Calculated properties

At the r2SCAN level, Mg3Pd20Si6 (space group Fm-3m) shows a Pd 4d partial density of states at the Fermi level per eV per Pd atom of 0.24 and a Si 3p partial density of states at the Fermi level per eV per Si atom of 0.49. According to HSE06, W3Te4 (space group P63/m) (remark: without LO-TO splitting) has an ω_max(Γ) of 211 cm^-1. At the r²SCAN with HSE06 band edges level, a chlorine atom occupying an oxygen lattice site in Y3BiO7 (space group P-1) (2i site at (0.07, 0.65, 0.62)) (remark: further charges may be stable) shows a zero-phonon line energy E_ZPL for capture of a hole by the defect with charge -1 of 1.80 eV, a relaxation energy for hole capture in charge state -1 of 0.72 eV, a mean phonon energy of the q → q + 1 hole-capture transition with q = -1 of 48 meV, a lower-bound Huang-Rhys factor for capture of a hole by the defect with charge -1 of 14.9, a classical barrier for nonradiative hole capture in charge state -1 of 0.41 eV and a luminescence band maximum for radiative capture of a hole by the defect with charge -1 of 1.08 eV. According to r²SCAN+D3(BJ), C7H4Cl2O (space group P21) (-3% biaxial strain in the (001) plane) has an electron effective mass m* of 2.95 m_0.